First-principles data

crystal	symmetry	theory	remark	result
BaCaTi₂O₆	No. 6	PET-OMat-S (machine-learned potential)	-	unit cell volume (10 atoms) 127.5 Å³; volume per atom 12.75 Å³
W₂SSe₃	No. 12	r²SCAN+D3(BJ)	-	unit cell volume 478.6 Å³; number of formula units Z 4
Al₂Ti	No. 71	EAM (force field)	doubtful: it relaxed to a cell whose proportions differ from the given one's by over 8%	unit cell volume 103.8 Å³; number of atoms in the cell 6
CsWN₂F	No. 123	PET-MAD-S 1.6 (machine-learned potential)	-	unit cell volume (Z = 1) 71.81 Å³
BaZrP₂	No. 166	SCAN+rVV10	-	unit cell volume (hexagonal axes, Z = 3) 296.6 Å³
CuAu-ordered AlGaAs₂	-	vdW-DF-cx	-	unit cell volume (4 atoms) 91.86 Å³
SrMgSi	No. 216	revTPSS	-	unit cell volume 339.8 Å³; number of formula units Z 4
Ag₂BiO₃	No. 34	r2SCAN	-	unit cell volume (24 atoms) 365.3 Å³
In₅N₃As₂	No. 160	PET-OMAD-S (machine-learned potential)	-	unit cell volume (hexagonal axes) 597.8 Å³; number of atoms in the cell 30
ZnAl	R-3m	r2SCAN	-	unit cell volume (hexagonal axes) 91.67 Å³; number of atoms in the cell 6
Mg₂SiGeO₆	No. 8	PBE	-	unit cell volume 199.2 Å³; number of formula units Z 2
C₄Cl₃CoO₄Pb	No. 146	HSE06+D3	-	unit cell volume (hexagonal axes, Z = 3) 834.8 Å³; volume per atom 21.40 Å³
AsP	P213	PBE	-	unit cell volume 175.1 Å³; number of formula units Z 4; volume per atom 21.89 Å³
CaRh2Sn7	I4/mmm	r²SCAN+rVV10	-	unit cell volume (Z = 2) 459.6 Å³
MgZr6Al	Amm2	r2SCAN	-	unit cell volume 1039 Å³; number of formula units Z 6; volume per atom 21.65 Å³
LiH (lithium hydride)	No. 160	PET-MAD-S 1.6 (machine-learned potential)	-	unit cell volume (hexagonal axes) 97.24 Å³; number of formula units Z 6
In₃BN₄	No. 166	rev-vdW-DF2	-	unit cell volume (hexagonal axes) 269.5 Å³; number of atoms in the cell 24
Rb₂NbSeBr₃F₂	No. 42	mBEEF	-	unit cell volume 1132 Å³; number of atoms in the cell 36
ScTiTaO₆	No. 102	PBEsol	-	unit cell volume 203.3 Å³; number of atoms in the cell 18
Cu₂CoSnS₄ (copper cobalt tin sulfide)	No. 42	PBEsol	-	unit cell volume (32 atoms) 598.3 Å³
Ga₄Se₃S	No. 8	PET-MAD-S 1.6+D3(BJ) (machine-learned potential)	-	unit cell volume 756.1 Å³; number of formula units Z 4; volume per atom 23.63 Å³
Ti2N2S	P-3m1	PET-OMAD-S (machine-learned potential)	-	unit cell volume 59.02 Å³; number of atoms in the cell 5; volume per atom 11.80 Å³
FeVS₄	No. 82	r2SCAN	-	unit cell volume (12 atoms) 281.5 Å³; volume per atom 23.46 Å³
NiCu4	R-3m	r2SCAN	-	unit cell volume (hexagonal axes, Z = 3) 168.0 Å³
Zr3Pd2Si4	C2/m	r²SCAN-L	-	unit cell volume (18 atoms) 301.3 Å³; volume per atom 16.74 Å³
HfCdZn₄	No. 123	r2SCAN	-	unit cell volume (6 atoms) 98.46 Å³
Ga2AlTe3	C2/m	rVV10	-	unit cell volume (Z = 4) 759.6 Å³
GaSc₃N₄	No. 215	revPBE	-	unit cell volume 113.8 Å³; number of formula units Z 1
Mg3Ru2In2	R-3m	BEEF-vdW	-	unit cell volume (hexagonal axes) 392.1 Å³; number of formula units Z 3; volume per atom 18.67 Å³
CsCu4Se3	P4/mmm	r2SCAN	-	unit cell volume 169.1 Å³; number of formula units Z 1; volume per atom 21.14 Å³
PbUO₂F₄	No. 164	r2SCAN	-	unit cell volume 139.9 Å³; number of formula units Z 1
CoAgInSe₃	No. 8	r2SCAN	not the ground state	unit cell volume 308.5 Å³; number of formula units Z 2